Computed values

TaCo$_4$Ga$_3$ (I4/mmm) by DFT (r2SCAN) -> saturation magnetic polarisation J$_s$ 0.32 T, spin polarization P at the Fermi energy 11 %
Sr2HgUS5 (Cmc21) by r²SCAN+rVV10 -> saturation magnetic polarisation J$_s$ 0.11 T
NiIr$_4$ (R-3m) by DFT (r2SCAN) -> saturation magnetic polarisation J$_s$ 0.15 T, spin polarization P at the Fermi energy -19 %
LiMn2O2(PO4)2 (P1) by r²SCAN+U -> saturation magnetic polarisation J$_s$ 0.37 T
RaSrCrAmO$_6$ (C2/c) by r²SCAN+U -> saturation magnetic polarisation J$_s$ 0.083 T
AmB$_4$O$_7$ (Pmn2$_1$) by DFT (r2SCAN) -> saturation magnetic polarisation J$_s$ 0.80 T
SrCa$_2$Ga$_2$ (C2/m) by DFT (r2SCAN) -> saturation magnetic polarisation J$_s$ 0.018 T, spin polarization P at the Fermi energy 33 %
CrO(AsO$_4$) (P2$_1$/c) by r²SCAN+U+rVV10 -> saturation magnetic polarisation J$_s$ 0.15 T
Sc3Si2 (P4/mbm) by DFT (r2SCAN) -> saturation magnetic polarisation J$_s$ 0.072 T, spin polarization P at the Fermi energy 9 %
VFe$_6$Si (P4/mmm) by DFT (r2SCAN) -> saturation magnetic polarisation J$_s$ 1.51 T, spin polarization P at the Fermi energy -51 %
Ba$_5$Au$_2$Ga (I4/mcm) by DFT (r2SCAN) -> saturation magnetic polarisation J$_s$ 0.016 T, spin polarization P at the Fermi energy 14 %
FeNi$_6$Rh (P4/mmm) by DFT (r2SCAN) -> saturation magnetic polarisation J$_s$ 1.13 T, spin polarization P at the Fermi energy -69 %
K$_2$InNpBr$_6$ (P2$_1$/c) by r²SCAN+U -> saturation magnetic polarisation J$_s$ 0.13 T
CoNi14As (Amm2) by DFT (r2SCAN) -> saturation magnetic polarisation J$_s$ 0.74 T, spin polarization P at the Fermi energy -67 %
KTl$_2$MnBr$_6$ (P-1) by r²SCAN+U+rVV10 -> saturation magnetic polarisation J$_s$ 0.14 T
BaEuAg2Te2F2 (P4mm) by DFT (r2SCAN) -> saturation magnetic polarisation J$_s$ 0.43 T